Q: What does r2SCAN give for CrRhIr2 (#38)?
A: The volume of the unit cell (Z = 4) is 218.1 Å³.

Task: estimate the rev-vdW-DF2 result for Ge2STe (#160).
Answer: volume of the unit cell (hexagonal axes) 285.9 Å³ and number of formula units Z 3

Task: estimate the r2SCAN+rVV10 result for Cs3VSe4 (#62).
Answer: volume of the unit cell (Z = 4) 1183 Å³

Task: estimate the WC result for NaLiAu2F8 (#12).
Answer: volume of the unit cell (24 atoms) 332.8 Å³

Q: What does r2SCAN give for Cr3Si-type Nb3Sb?
A: The volume of the unit cell is 147.0 Å³ and the number of formula units Z is 2.

Q: What does PBEsol give for Ba4PI4Br (#12)?
A: The volume of the unit cell (20 atoms) is 881.3 Å³.

Q: What does r2SCAN give for RhPtAl2 (P4/mmm)?
A: The volume of the unit cell is 55.24 Å³, the number of formula units Z is 1 and the volume per atom is 13.81 Å³.

Task: estimate the r2SCAN result for AgRhS2 (#12).
Answer: volume of the unit cell 446.9 Å³, number of formula units Z 6 and volume per atom 18.62 Å³

Q: What does r2SCAN+U give for Mg2Mn2CrO8 (#12)?
A: The volume of the unit cell (26 atoms) is 276.6 Å³.

Task: estimate the PBEsol result for TlAuI6 (#12).
Answer: volume of the unit cell (Z = 2) 612.5 Å³

Q: What does MS-PBEl give for BaAgAl2 (#166)?
A: The volume of the unit cell (hexagonal axes) is 327.0 Å³, the number of formula units Z is 3 and the volume per atom is 27.25 Å³.

Q: What does r2SCAN give for FeCo6Pd (P3m1)?
A: The volume of the unit cell is 92.32 Å³ and the number of atoms in the cell is 8.

Task: estimate the PBEsol result for CdZnSi2SbP3 (#1).
Answer: volume of the unit cell 173.3 Å³ and number of formula units Z 1

Q: What does rVV10 give for C16H4Cl4Bi4 (#2)?
A: The volume of the unit cell (28 atoms) is 473.9 Å³.

Task: estimate the PBEsol result for NaUO3 (#221).
Answer: volume of the unit cell (Z = 1) 77.01 Å³ and volume per atom 15.40 Å³

Q: What does r2SCAN give for Ca5Ag2Sn5 (#12)?
A: The volume of the unit cell is 647.3 Å³ and the number of atoms in the cell is 24.